Simulation summary

triclinic magnesium technetium nitride Mg₂TcN₃ (P-1, No. 2) was studied in HSE06, where its computed smallest direct band-gap energy Eg,dir equals 1.99 eV. Within r2SCAN, Zr substituting for Y (6-fold site) in Y5In3 (C2/c) (1 in 20) is found to have an a-axis lattice constant of 13.63 Å, a b lattice parameter of 12.23 Å, a unit-cell edge length c of 6.004 Å, a mean dopant–neighbour distance over the 6 closest atoms of 3.040 Å and a volumetric strain based on volume per atom of -1.223 %. Within r2SCAN+rVV10 with dielectric-dependent hybrid r2SCAN band edges, Si₃Ge(112) [diamond structure (110)]/CuAlS₂(110) (remark: not checked against measurements) is found to have a valence-band edge of Si₃Ge above that of CuAlS₂ of 1.78 eV. Within r2SCAN, PdSnAs2 (C2/m) is found to have an unscreened free-electron (Drude) plasma energy of 5.51 eV, a smallest principal value of unscreened ħω_p of 3.81 eV, a lowest volume plasmon energy Ep of 16.50 eV, a total solar absorptance of an opaque surface of 38 %, a visible light transmission (VLT) through a 10 nm film of 18 % and an energy width ΔE of the hyperbolic window of 0.00 eV. Within r2SCAN, the (010) monoclinic scandium oxide Sc₅O₇ surface (C2/m, No. 12) (terminated by Sc₅O₇ over Sc₅O₇) is found to have an E_surf of 1.96 J m-2. The 121Sb Mössbauer spectrum of hexagonal hafnium gold antimonide Hf₆AuSb₂ (P-62m, No. 189) was studied in r2SCAN, where its Sb isomer shift relative to InSb equals 2.46 mm/s, its Sb quadrupole coupling constant equals -0.53 mm/s, its principal component of the electric field gradient at the antimony site equals 1.22 ×10²¹ V/m² and its EFG asymmetry (Sb) equals 0.00. In the lab, Na (Im-3m) shows a bulk modulus of 6.4 GPa (bcc). Within PET-OMat, Reuss's bound at 300 K, on a structure that the potential relaxed and DFT didn't, bcc Na is found to have a bulk elastic modulus of 6 GPa. Within r2SCAN+SOC, n-type carriers in orthorhombic NH₄BePO₄ (Pna2₁, No. 33) is found to have a maximum S²σ/τ at 300 K of 3.1 ×10¹⁰ W/(m K² s), a maximum S²σ/τ at 600 K of 8.4 ×10¹⁰ W/(m K² s) and a maximum S²σ/τ at 900 K of 16 ×10¹⁰ W/(m K² s). Within r2SCAN+rVV10, InZrS2 (R-3m) is found to have a R(450 nm) of 45 %, a R(550 nm) of 30 %, a R(633 nm) of 44 % and a R(650 nm) of 48 %. ScAl₃C₃(0001)/CaF₂(111) was studied in r2SCAN+rVV10, where its work of separation equals 0.793 J m-2, its minimum interfacial distance equals 2.14 Å and its interface dipole equals 0.594 eV. Within r2SCAN, Fe2CrAl (Fm-3m) is found to have an unscreened free-electron (Drude) plasma energy of 3.47 eV, a lowest volume plasmon energy Ep of 18.16 eV, a total solar absorptance of an opaque surface of 40 %, a visible light transmission (VLT) through a 10 nm film of 19 % and an average interband dielectric loss factor ε″ over the 800–2500 nm band of 40. Within PBEsol, InGa5Sb5As (P3m1) is found to have a lowest optical-branch frequency at the BZ center (negative for an imaginary mode) of 26.59 1/cm, a lattice thermal conductivity at 300 K, averaged over x, y and z of 9.482 W/(m K), a lattice thermal conductivity perpendicular to the c axis at 300 K of 10.89 W/(m K) and a lattice thermal conductivity (κxx + κyy + κzz)/3 at 300 K with one isotope per element of 9.603 W/(m K). Within r2SCAN, Ac2MnO2Se2 (P-4m2) is found to have a volume per atom of 22.9 Å3/atom. Within r2SCAN, orthorhombic thallium copper zirconium selenide TlCuZrSe₃ (Cmcm, No. 63) (at a temperature of 300 K) is found to have a median group velocity of heat-carrying phonons along the direction of highest thermal conductivity of 1.6 km/s and a median relaxation time τ of the heat carriers in the direction of maximum thermal conductivity of 1.7 ps. Within r2SCAN, TaPt9In2 (P4/mmm) is found to have a Fermi-level DOS projected onto Ta 5d orbitals (per eV per Ta atom) of 0.089, a Fermi-level DOS projected onto Pt 5d orbitals (per eV per Pt atom) of 0.45, a Fermi-level DOS projected onto In 5s orbitals (per eV per In atom) of 0.032 and a Fermi-level DOS projected onto In 5p orbitals (per eV per In atom) of 0.078. cristobalite-like GeSe₂ (I-42d, No. 122) was studied in DD-RSH-CAM with spin-orbit coupling, where its computed minimum direct energy gap less the fundamental gap with the dielectric-dependent range-separated hybrid DD-RSH-CAM equals 0.37 eV. tetragonal AlMoO(PO₄)₂ (P4/ncc, No. 130) was studied in r2SCAN+U and HSE06, where its static k value equals 5.7. Within r2SCAN, monoclinic zirconium nickel germanide Zr₂NiGe₂ (C2/m, No. 12) is found to have a minimum Ni–Ge interatomic distance of 2.31 Å and a minimum Zr–Ge interatomic distance of 2.75 Å. an a-Ta₀.₇Al₀.₃O₂.₂/4H-SiC gate stack was studied in dielectric-dependent PBE0 (remark: a learned potential made the glass), where its computed insulator band gap equals 6.086 eV. Within PBEsol, trigonal palladium nickel indium antimonide PdNi₂InSb (P3m1, No. 156) is found to have an electronic DOS in a window of about ±0.2 eV centered on the Fermi energy of 0.534 states/eV per atom, a shear modulus (VRH average) of 50.77 GPa, an isotropic Young's modulus in the Voigt–Reuss–Hill (VRH) scheme of 136.0 GPa, a c11 of 216.0 GPa, a c12 of 139.0 GPa and a c13 of 80.91 GPa. Within r2SCAN, half-Heusler HfRuSb is found to have a plasma energy ħω_p of 4.18 eV, an RMS Fermi velocity of 3.57 ×10⁵ m/s and an interconnect figure of merit ρλ of 10.5 ×10⁻¹⁶ Ω m². MgTe2O5 (Pbcn) was studied in r2SCAN+rVV10, where its ρ equals 5.21 g/cc, its signed distance to the hull of all other phases (positive above) equals 12 meV/atom and its cohesive energy (E_coh) equals 4.29 eV atom⁻¹. Within r2SCAN+rVV10, trigonal Cs₂La₂TeS₃ (P3m1, No. 156) is found to have an electron effective mass for density of states calculations of 1.4 mₑ, a CB effective density of states at 300 K of 4.3e+19 per cm³, a spacing of the two lowest CBs of 0.27 eV, a mh* of 1.3 mₑ, a valence band DOS mass of 2.6 mₑ and an effective density of states in the valence band at 300 K of 1.1e+20 per cm³. amorphous Si57Y27Al16 oxide was studied in r2SCAN+rVV10 (remark: a learned potential made the glass), where its average Born effective charge of Al equals 2.78 e, its average Born effective charge of O equals -1.81 e, its average Born effective charge of Si equals 3.21 e and its average Born effective charge of Y equals 3.59 e. Within r2SCAN+U, monoclinic yttrium vanadium fluoride YVF₇ (P2₁/c, No. 14) is found to have a magnetization of 0.095 T. Within r2SCAN, the (132) surface of Zr3GeO (Cmcm) is found to have an E_surf of 1.78 J m-2. Within r2SCAN+rVV10, Cu₁₅Si₄(100)/BaS(100) is found to have a minimum interfacial distance of 2.25 Å and an interface dipole of 2.16 eV. Y2PdAl6 (P-3m1) was studied in r2SCAN, where its principal component of the electric field gradient at the yttrium site equals 5.05 ×10²¹ V/m², its EFG asymmetry (Y) equals 0.00, its principal component of the electric field gradient at the palladium site equals 1.47 ×10²¹ V/m², its EFG asymmetry (Pd) equals 0.00, its Pd NQCC (absolute value) equals 23.5 MHz and its maximum palladium nuclear quadrupole resonance (NQR) frequency equals 7.06 MHz. monoclinic barium yttrium aluminum telluride BaYAlTe₄ (P2₁/m, No. 11) was studied in r2SCAN+rVV10, where its Ba 5p electron count per atom (filled states) equals 6.0, its occupied Ba 5p band centre relative to the VBM equals -13.79 eV, its Y 4d electron count per atom (filled states) equals 1.7, its Al 3p electron count per atom (filled states) equals 1.9, its Te 5s electron count per atom (filled states) equals 1.7 and its occupied Te 5s band centre relative to the VBM equals -10.82 eV. tetragonal rubidium europium bismuth antimonide Rb₂Eu₂BiSb (P4mm, No. 99) was studied in r2SCAN+SOC, where its mL(Eu) with spins along the c direction equals -0.070 μ_B. Ta-site Ge in glassy O₇₁.₄₃Ta₂₈.₅₇ (site-to-site average) was studied in HSE06 (remark: this method failed its lab check; a learned potential made the glass), where its transition level (-/3-) above Ev equals 3.99 eV and its transition level (-/3-) below Ec equals 0.89 eV. triclinic thallium silver uranium chloride TlAg₂UCl₈ (P-1, No. 2) was studied in r2SCAN+U, where its magnetic moment per atom equals 0.08 μ_B/atom.